Calculated properties

Q: What does MACE-MPA-0+D3(BJ) (machine-learned potential) give for SrSnO3 (strontium stannate) in P4/mbm?
A: The conventional cell volume (Z = 2) is 134.5 Å³ and the volume per atom is 13.45 Å³.

Task: estimate the PET-OMAD-S (machine-learned potential) result for BaMg2Sn2 in P4/nmm.
Answer: unit cell volume 569.9 Å³ and number of formula units Z 4

Task: estimate the r2SCAN result for BBrH4Li2 in Pna2_1.
Answer: unit cell volume 394.9 Å³ and number of formula units Z 4

Q: What does HSE06 give for AgAuSc2O4 in R-3m?
A: The conventional cell volume (hexagonal axes) is 332.2 Å³ and the number of formula units Z is 3.